First-principles data

CsRh2P2 in I4/mmm | r2SCAN meta-GGA | rms Fermi velocity: 6.03 10⁵ m/s | a-axis plasma frequency: 4.07 eV | Drude plasma frequency for E ∥ b: 4.07 eV | intraband plasma frequency for c-axis polarisation: 1.12 eV | ratio of the second-smallest to the smallest plasma frequency: 3.6
V2RhIr in Amm2 | r2SCAN meta-GGA | rms Fermi velocity: 3.93 10⁵ m/s